Within DFT (r2SCAN), Hf2CrFe3 (space group R-3m, No. 166) is found to have a bulk modulus of 145 GPa.
Ba5As2OSe (space group Cmc21, No. 36) was studied in r2SCAN+rVV10, where its bulk modulus equals 32 GPa.